r2SCAN+rVV10 run on Tl2MnSiS4 [C2/c, No. 15] finished: Tl 6s electron count per atom (filled states) = 1.9, normalized first moment of the occupied Tl 6s projected density of states about the VBM = -4.31 eV, Tl 6p electron count per atom (filled states) = 0.9, Mn 3d electron count per atom (filled states) = 5.3, normalized first moment of the occupied Mn 3d projected density of states about the VBM = -2.47 eV, Si 3p electron count per atom (filled states) = 2.2
DFT (PBEsol) run on Ba4Al5 [P6_3/mmc, No. 194], cesium incorporated on the barium sublattice (10-fold site), 1 in 16 (remark: doubtful: the moment doesn't fit the electron count, so bands are partly filled on this k-mesh) finished: net spin magnetisation per cell = 0.602 μB, largest local spin magnetic moment μ_spin = 0.080 μB
DFT (r2SCAN) run on PtAuHg2 [I4/mmm, No. 139] finished: magnetic moment = 0.00 μB/atom
r2SCAN + spin-orbit coupling run on CuBeGaSe3 [Cm], electrons finished: maximum PF/τ at 300 K = 5.6 ×10¹⁰ W/(m K² s), maximum PF/τ at 600 K = 19 ×10¹⁰ W/(m K² s), maximum PF/τ at 900 K = 35 ×10¹⁰ W/(m K² s)
r2SCAN+rVV10 with HSE06 band edges run on GdScO3 (110) on top of orthorhombic BiVO4 (010) (remark: 4f levels left out) finished: hole barrier from GdScO3 into BiVO4 = 0.34 eV, electron barrier from BiVO4 into GdScO3 = 3.08 eV
r2SCAN+rVV10 with HSE06 band edges run on Tl2SiS3 [P-1], Si vacancy, in the growth that favours it most finished: E_form at the VBM (q = +2) = 0.13 eV, E_form at the VBM (q = +1) = 0.43 eV, E_form at the VBM (q = 0) = 0.76 eV, E_form at the VBM (q = -1) = 2.53 eV, E_form at the VBM (q = -2) = 3.41 eV, E_form at the VBM (q = -4) = 6.71 eV
DFT (r2SCAN) run on Ca3Cu2O5 [Immm, No. 71] finished: rms vibrational amplitude of Ca in the a direction at 298 K = 0.076 Å, √⟨u_b²⟩ of Ca at 298 K = 0.080 Å, u_rms of Ca along c at 298 K = 0.071 Å, rms vibrational amplitude of Cu in the a direction at 298 K = 0.085 Å, √⟨u_b²⟩ of Cu at 298 K = 0.056 Å, u_rms of Cu along c at 298 K = 0.060 Å
r2SCAN+rVV10, against HSE06's band edges run on Ba2SiTe4 [P2_1/m, No. 11], cobalt at an interstitial site finished: donor ionisation energy (EC − ED) = 0.59 eV, acceptor ionization energy = 1.70 eV, depth ΔE of the deepest defect level from the closer of Ec and Ev = 0.59 eV
DFT (r2SCAN) run on Ba2CoIrGa6 [R-3m] finished: absorptive part of the interband relative permittivity at 3 eV = 18, absorptive part of the interband relative permittivity at 5 eV = 6.4
DFT (r2SCAN) run on Ti2N2S [P63/mmc] finished: bulk modulus divided by modulus of rigidity = 2.56, longitudinal sound velocity = 8.04 km s⁻¹, transverse speed of sound = 4.07 km s⁻¹, mean sound velocity vm = 4.57 km s⁻¹, Debye temperature TD = 593 K, minimum lattice thermal conductivity = 1.7 W/mK
DFT (r2SCAN) run on Fe3Co [I4/mmm] finished: D(EF) = 0.35 per eV per atom
r2SCAN+U run on Sr6MnIn(BO3)6 [P-1, No. 2] finished: effective valence band density of states (300 K) = 4.3e+20 per cm³, energy offset ΔE to the next same-spin valence band = 0.85 eV, absolute VBM↑–VBM↓ separation = 0.85 eV
AM05 run on Gd2O3 [Ia-3, No. 206] finished: calculated band gap = 3.13 eV [experiment: band gap = 5.3 eV (approximate)]
DFT (r2SCAN) run on InGaN2 [I-42d, No. 122] finished: minimum Ga–N interatomic distance = 1.96 Å, minimum In–N interatomic distance = 2.16 Å
r2SCAN+D3(BJ)-ATM run on CsOsF6 [R-3, No. 148], -1.5% uniaxial strain along [1-100] finished: calculated band gap = 2.12 eV
r2SCAN with HSE06 band edges run on BaSr3O4 [Cmmm, No. 65], vacancy on the oxygen sublattice, site 4h at 0.26 0 0.5, in the growth that favours it most (remark: further charges may be stable) finished: defect formation enthalpy with the Fermi energy at midgap = -0.80 eV